DFT results

Q: What does r²SCAN give for Ag2Au7 in P-31m?
A: The magnetic moment per formula unit is 0.00 μB.

Q: What does r²SCAN give for cubic NaAu3MnTe4 (sodium gold manganese telluride) in P-43m (remark: another spin order may be lower)?
A: The magnetic moment per formula unit is 3.32 μB.